First-principles data

ZrMoC (I41md) by optB88-vdW => V/N 15 A^3/atom
HgMgS2 (P3m1) by PET-MAD-S 1.6 (machine-learned potential) => V/N 24 A^3/atom